Within r2SCAN meta-GGA, BaSrCaWO6 (F-43m) is found to have a cell volume V (Z = 4) of 579.2 Å³. Within DFT (PBE), WCu (P4/mmm) is found to have a unit cell volume of 28.06 Å³ and a number of formula units Z of 1. Within r²SCAN+rVV10, AlRhS3 (R-3) is found to have a volume of the unit cell (hexagonal axes) of 514.8 Å³ and a number of atoms in the cell of 30. Within r2SCAN meta-GGA, thortveitite-type Ca2As2O7 (C2/m) is found to have a unit cell volume (22 atoms) of 316.8 Å³ and a volume per atom of 14.40 Å³.